BaBi₅ (C2/m) / hybrid DFT (HSE06) / unit-cell volume (Z = 2): 415.8 Å³ / volume per atom: 34.65 Å³
Au₆Zn₆Ga (P6/mmm) / DFT (r2SCAN) / conventional cell volume (13 atoms): 212.6 Å³
Hf₂TiTe₂ (I4/mmm) / optB86b-vdW / unit cell volume: 236.0 Å³ / number of atoms in the cell: 10
Ag₂Te₂Se (C2/m) / optB88-vdW / unit cell volume (10 atoms): 276.7 Å³
PbCdSe₂ (Pmn2₁) / DFT (PBEsol) / volume of the unit cell: 209.5 Å³ / number of formula units Z: 2 / volume per atom: 26.18 Å³
HfVAl₂N₂ (Amm2) / DFT (PBEsol) / unit-cell volume: 146.6 Å³ / number of formula units Z: 2
N2Te3O2 (C2/c) / r²SCAN+D3(BJ) / volume of the unit cell (Z = 4): 493.2 Å³
PrNi2Si2 (I4/mmm) / DFT (r2SCAN) / conventional cell volume (10 atoms): 158.3 Å³
CdH₁₂TeO₉ (R3) / PET-MAD-S 1.6 (machine-learned potential) / unit cell volume (hexagonal axes, Z = 3): 664.0 Å³ / volume per atom: 9.623 Å³
Cs₂AgCuO₂ (C2/m) / DFT (PBE) / volume of the conventional unit cell: 352.6 Å³ / number of formula units Z: 2
Pb (Im-3m) / DFT-LDA / volume of the conventional unit cell: 59.14 Å³ / number of atoms in the cell: 2
Mg3HgTe4 (I-42m) / r²SCAN+rVV10 / cell volume: 541.3 Å³ / number of formula units Z: 2